Calculated properties

| Crystal | Space group | System | Functional | Remark | Result |
|---|---|---|---|---|---|
| BaScSe2F | P4/mmm | p-type transport | r2SCAN + spin-orbit coupling | - | highest power factor over relaxation time (with a coefficient of at least 100 microvolt per K, 300 K) 3.8 ×10¹⁰ W/(m K² s); highest power factor over relaxation time (with a coefficient of at least 100 microvolt per K, 600 K) 23 ×10¹⁰ W/(m K² s) |
| 9R-BaMnO3(01-12) slab | - | terminated by a half layer of O over Ba | r2SCAN+U | - | moment within spheres of topmost atoms (Mn) 2.38 μB |
| MgZnSi | Cmmm | - | r2SCAN | - | density 3.01 g/cm³; energy above competing phases 297 meV/atom; cohesive energy 2.45 eV/atom; states at Fermi level 0.15 per eV per atom |
| U2AsN2 | P-3m1 | - | HSE06 | - | theoretical band gap 0.00 eV |
| hexagonal Ti3Sn | - | iridium-on-tin substitution, sublattice concentration 1/6 | vdW-DF-C09 | - | density of states within about 0.4 eV of the Fermi level 1.244 states/eV per atom |
| AcGaRuO6 | P-31c | - | r2SCAN | - | energy above hull 42 meV/atom; cohesive energy 5.35 eV/atom; density 6.67 g/cm³; formation energy with spin-orbit coupling -2.046 eV/atom |
| Ta0.65La0.35O2.15 glass | - | - | r2SCAN+rVV10 | a learned potential made the glass; this method failed its lab check; its conductivities tend to be low | Allen-Feldman thermal conductivity (600 K) 0.738 W/(m K) |
| Sc2Se3 | Fddd | oxygen-on-selenium substitution, 16e (0.37, 0.12, 0.12), under optimal growth conditions for forming this defect | r2SCAN with HSE06 band edges | - | formation energy with Fermi level in mid gap 0.91 eV |